Calculated properties

| formula | symmetry | case | method | result |
|---|---|---|---|---|
| triclinic As2Se3 (arsenic triselenide) | P-1, no. 2 | hole-type charge carriers | HSE06 + spin-orbit coupling | Seebeck coefficient (1e+18 cm⁻³ doping, 300 K) 507 μV K⁻¹; Seebeck coefficient (1e+19 cm⁻³ doping, 300 K) 310 μV K⁻¹; Seebeck coefficient (1e+20 cm⁻³ doping, 300 K) 128 μV K⁻¹; Seebeck coefficient (1e+21 cm⁻³ doping, 300 K) 21 μV K⁻¹ |
| trigonal Li2Hf(BO3)2 | P-3, no. 147 | - | HSE06 hybrid DFT | calculated energy band gap 6.98 eV |
| hexagonal Cs2W3O9(TeO3) | P6_3, no. 173 | - | r2SCAN meta-GGA | energy above the hull (EAH) 0.0 meV atom⁻¹; cohesion energy 5.61 eV per atom; mass density 6.45 g/cm3; heat of formation with spin-orbit effects included -2.178 eV per atom |
| MoAg2Cu | I4/mmm | - | HSE06 hybrid DFT | density of electronic states g(E) within roughly 0.2 eV on either side of the Fermi level 0.642 states/eV per atom; mean Fermi velocity ⟨v_F⟩ 3.637 10⁵ m/s |